AgF4OV (P21/c, monoclinic), holes by HSE06 with spin–orbit coupling (remark: The holes are so heavy that they may hop rather than move in bands, which the calculation assumes) -> peak τ-scaled power factor σS²/τ at 300 K 7.1 ×10¹⁰ W/(m K² s), peak τ-scaled power factor σS²/τ at 600 K 6.9 ×10¹⁰ W/(m K² s), peak τ-scaled power factor σS²/τ at 900 K 5.8 ×10¹⁰ W/(m K² s)
L12 Co3Pt (211) by DFT-r2SCAN -> vacuum work function 4.7 eV
BeSb2Si (I-42d, tetragonal) by DFT-r2SCAN -> average volume per atom 25 A^3/atom
Sc5Pd4Si6 (Immm) by DFT-r2SCAN -> interband imaginary permittivity ε″ at 0.5 eV 33, interband imaginary permittivity ε″ at 0.75 eV 27, interband imaginary permittivity ε″ at 1 eV 23, interband imaginary permittivity ε″ at 1.25 eV 20, interband imaginary permittivity ε″ at 1.5 eV 20, interband imaginary permittivity ε″ at 2 eV 21
Ba2S2Te2Zr (I4/mmm, tetragonal), evaluated at temperature T = 300 K by r2SCAN+rVV10 -> median phonon mean free path for heat conduction 11 nm, median vg (heat carriers) 2.1 km s⁻¹, median heat-carrier lifetime 7.4 ps
AgLuO2Y (I4mm, tetragonal) by optPBE-vdW -> E_f -2.6 eV/atom
Br2CaHg (R-3m, rhombohedral) by r2SCAN+rVV10 -> CBM effective mass 0.83 m_0
HoHg3 (P63/mmc) by DFT-r2SCAN -> Ho 5d partial density of states at the Fermi level per eV per Ho atom 1.00, Hg 5d partial density of states at the Fermi level per eV per Hg atom 0.020
GeMn5Po3 (P4/nmm, tetragonal) by r2SCAN+rVV10 -> maximum local magnetic moment 4.23 Bohr magnetons, magnetisation μ0M 0.00 T, FM stabilisation energy against the most favourable competing order -329 meV per magnetic atom
Cr2O5Ti (Cmcm, orthorhombic) by r2SCAN+U -> effective density of states in the valence band at 300 K 2.8e+19 cm⁻³, E(VB) − E(VB−1) in the spin channel of the valence-band maximum 0.03 eV, energy offset to the valence-band maximum of the other spin channel 1.97 eV
CsKCaF4 (I4mm) by DFT-r2SCAN -> average volume per atom 20 A^3/atom
Be3P4SeSn2 (I-4m2, tetragonal), temperature: 300, grain: 20 by Boltzmann equation in r2SCAN -> direction-averaged lattice contribution to the thermal conductivity at 300 K from Boltzmann transport theory at the r2SCAN level 33.86 W m-1 K-1, r2SCAN BTE phonon thermal conductivity κph in the direction of poorest heat conduction at 300 K 17.25 W m-1 K-1, ratio of maximum to minimum directional lattice thermal conductivity at 300 K from the Boltzmann transport equation with the r2SCAN functional 2.44, r2SCAN BTE mode-averaged phonon linewidth normalized by frequency at 300 K 0.44 %, Wigner coherence term as a fraction of the total lattice thermal conductivity at 300 K (r2SCAN, Boltzmann transport) 0.32 %, r²SCAN κl,avg at T = 300 K and grain size d = 20 nm 6.32 W m-1 K-1
O4SiSn (Cmmm, orthorhombic), biaxial ε∥ = -3%, (001) plane by DFT-r2SCAN -> E_strained − E_unstrained 28.44 meV per atom, average in-plane normal stress (+ tensile, − compressive) -15.64 GPa
AgKO (I4/mmm, tetragonal) by DFT-r2SCAN -> average second-order on-site IFC of K atoms 45 N/m, average second-order on-site IFC of Ag atoms 156 N/m, average second-order on-site IFC of O atoms 149 N/m
Sr2Sn (Pnma), In on Sn's site, in the growth that favours it most by r2SCAN with HSE06 band edges -> energy of formation for net charge +1 with the electron chemical potential at the VBM 0.24 eV, energy of formation for net charge 0 with the electron chemical potential at the VBM 0.15 eV, energy of formation for net charge -1 with the electron chemical potential at the VBM 0.52 eV
MnPo (F-43m) by HSE06+D3 -> total magnetic moment per atom 0.0 Bohr magnetons per atom
CaIrMnP2 (I-4m2, tetragonal) by DFT-r2SCAN -> principal component of the electric field gradient at the calcium site -1.55 ×10²¹ V/m², Ca-site field-gradient asymmetry parameter 0.08, size of the Ca NMR quadrupolar coupling CQ 1.53 MHz, highest nuclear quadrupole resonance frequency of calcium 0.327 MHz, principal component of the electric field gradient at the manganese site 1.53 ×10²¹ V/m²
Al2Fe3Sn (P4/mmm, tetragonal) by PET-OMat-S (machine-learned potential) -> B0 156 GPa
C10H10OS (P-1, triclinic) by r2SCAN with spin–orbit coupling -> valence-band spin splitting 0.00 meV, coefficient α of the SOC-induced valence-band spin splitting 0.00 eV Å, magnitude of the conduction-band spin splitting 0.00 meV, conduction-band spin-splitting coefficient α 0.00 eV Å
RbSb3Se5 (P21/c, monoclinic) by r2SCAN with spin–orbit coupling -> r2SCAN-calculated gap including spin-orbit effects 1.40 eV
Ta2O5-ZrO2-Y2O3-Sc2O3 glass (molar ratio 28.1:43.8:15.6:12.5) by r2SCAN+rVV10 (remark: a learned potential made the glass) -> glass-limit thermal conductivity at 300 K from Cahill's formula 0.96 W m-1 K-1, Cahill-Pohl minimum thermal conductivity at high temperature 1.1 W m-1 K-1, P-wave velocity VP 5.19 km s⁻¹, transverse sound speed cT 2.71 km s⁻¹
RuScSn (P4/nmm, tetragonal) by DFT-r2SCAN -> σ_abs/V for a small spherical nanoparticle in water at λ = 400–700 nm 12 μm²/μm³, σ_abs/V for a small spherical nanoparticle in water at λ = 700–1350 nm 6.1 μm²/μm³
AgGaPt2 (P4/mmm, tetragonal) by DFT-PBEsol -> density of states N(E) averaged over approximately EF ± 0.2 eV 0.230 states/eV per atom, avg. Fermi velocity vF 10.53 10⁵ m/s, Voigt–Reuss–Hill shear modulus 58.29 GPa, E_VRH 158.7 GPa, C11 290.7 GPa, C12 121.1 GPa
AlCa2O5V (Ima2, orthorhombic) by DFT-r2SCAN -> total magnetic moment per atom 0.0 Bohr magnetons per atom
amorphous Y0.7Ti0.3O1.2N0.3 deposited on GaN by r2SCAN with hybrid band edges (remark: a learned potential made the glass) -> ΔEv (hole barrier) 0.101 eV
sarcopside-type Mg3O8P2, neutral O-site vacancy, Wyckoff position 4e at (0.44, 0.69, 0.82), O-rich limit by DFT-r2SCAN -> unrelaxed formation energy E_f 5.60 eV, change in net magnetisation 0.0 Bohr magnetons
La6IrTe5 (C2/m) by r2SCAN+rVV10 -> DOS at EF 0.58 per eV per atom
amorphous Cu75La25 by DFT-r2SCAN (remark: a learned potential made the glass; this method failed its lab check) -> total thermal conductivity at 100 K 2.24 W m-1 K-1, total thermal conductivity at 150 K 3.19 W m-1 K-1, total thermal conductivity at 200 K 4.10 W m-1 K-1, total thermal conductivity at 250 K 5.00 W m-1 K-1, total thermal conductivity at 400 K 7.70 W m-1 K-1, total thermal conductivity at 500 K 9.52 W m-1 K-1
C10H4F3NO2S (P21/c, monoclinic), pressure: 8 GPa by optB88-vdW (remark: doubtful) -> CBM effective mass 8.78 m_0
CrGe6NbTa4 (P2/m, monoclinic) by HISS -> calculated band gap Eg 0.0 eV
TlSr(CO3)2 (C2/c) by DFT-r2SCAN -> principal component of the electric field gradient at the thallium site -9.43 ×10²¹ V/m², Tl-site field-gradient asymmetry parameter 0.38, principal component of the electric field gradient at the strontium site -3.24 ×10²¹ V/m², Sr-site field-gradient asymmetry parameter 0.20, size of the Sr NMR quadrupolar coupling CQ 23.9 MHz, highest nuclear quadrupole resonance frequency of strontium 3.97 MHz
BaO5Ru (R-3c, rhombohedral) by r2SCAN with spin–orbit coupling -> valence-band spin splitting 0.00 meV, coefficient α of the SOC-induced valence-band spin splitting 0.00 eV Å, magnitude of the conduction-band spin splitting 0.00 meV, conduction-band spin-splitting coefficient α 0.00 eV Å